DFT results

1. GeSiCSn (Pmm2, #25): MACE-MPA-0 (machine-learned potential) cell volume 72.53 Å³, number of atoms in the cell 4
2. hafnium indium carbide (R-3m, #166): PBEsol cell volume (hexagonal axes) 206.3 Å³, number of formula units Z 3
3. NbRh4Al (F-43m): LDA cell volume (Z = 4) 353.9 Å³, volume per atom 14.75 Å³
4. Sc2GeSe4 (R-3m, #166): r2SCAN+D3(BJ) cell volume (hexagonal axes, 21 atoms) 535.5 Å³
5. Ni3MnFe2O8 (R-3m): r²SCAN cell volume (hexagonal axes, Z = 3) 419.6 Å³, volume per atom 9.990 Å³
6. bismuth orthoborate (Cc, #9): r²SCAN cell volume 257.2 Å³, number of atoms in the cell 20
7. TlCrTe2 (P4/mmm, #123): PET-OMat-S (machine-learned potential) (remark: doubtful: it relaxed to a cell whose proportions differ from the given one's by over 8%) cell volume 112.2 Å³, number of formula units Z 1, volume per atom 28.06 Å³
8. CdS (R3m): PBEsol cell volume (hexagonal axes, 18 atoms) 444.6 Å³
9. IrPt3 (Pmmm, #47): AM05 cell volume (4 atoms) 58.66 Å³
10. PdCo2S4 (Fd-3m, #227): LDA cell volume 819.6 Å³, number of formula units Z 8
11. In6Al2O (Fm-3m, #225): PET-OMat-S (machine-learned potential) cell volume 832.7 Å³, number of formula units Z 4
12. Ba4AgP (P2/m, #10): PBEsol cell volume (Z = 1) 289.3 Å³
13. Zr3Sn7O20 (P2/m): HSE06 cell volume (30 atoms) 367.8 Å³, volume per atom 12.26 Å³
14. Ni2As (P-62m, #189): r²SCAN cell volume (9 atoms) 110.2 Å³, volume per atom 12.24 Å³
15. Sc3Ru2Au (P4/mmm): r2SCAN+SOC cell volume (6 atoms) 103.0 Å³
16. TiPd5Cu2 (I4/mmm, #139): PBEsol cell volume 220.0 Å³, number of atoms in the cell 16
17. K2NaYCl6 (R-3, #148): HSE06 cell volume (hexagonal axes) 890.5 Å³, number of atoms in the cell 30
18. Sn2SiC (Pmn21): r²SCAN cell volume 151.9 Å³, number of atoms in the cell 8
19. BaS (P63/mmc): r²SCAN cell volume (4 atoms) 130.4 Å³
20. LaPb2 (I4_1/amd, #141): GAM cell volume (Z = 4) 442.8 Å³
21. Ba3B6O11F2 (P21): r²SCAN cell volume 532.4 Å³, number of atoms in the cell 44
22. W3Pb (Pm-3n, #223): LDA cell volume (Z = 2) 133.1 Å³, volume per atom 16.64 Å³
23. NaCuS (Cmcm, #63): PBEsol cell volume 210.8 Å³, number of formula units Z 4
24. rock-salt titanium(III) nitride (Fm-3m, #225): PBEsol cell volume 74.33 Å³, number of formula units Z 4
25. GeSi5 (Pm, #6): MACE-MPA-0 (machine-learned potential) cell volume 250.4 Å³, number of atoms in the cell 12
26. Cu5Sn2Ta2Te10 (P-4): r2SCAN+rVV10 cell volume 1071 Å³, number of atoms in the cell 38
27. YScIn2N4 (C2/m, #12): LDA cell volume 199.0 Å³, number of formula units Z 2
28. Y2Re3Si5 (P4/mnc, #128): r²SCAN cell volume 661.6 Å³, number of atoms in the cell 40
29. BaAg4Cd (Cmmm): PBEsol cell volume (Z = 2) 269.2 Å³
30. Ru2Co2Cu2AlGa (P4mm, #99): r²SCAN (remark: doubtful) cell volume (8 atoms) 98.55 Å³
31. HgZn5S6 (Pm, #6): PET-OMat-S (machine-learned potential) cell volume (12 atoms) 254.5 Å³
32. Ca2Rh4GaAs3 (P-4m2, #115): r²SCAN cell volume 176.5 Å³, number of atoms in the cell 10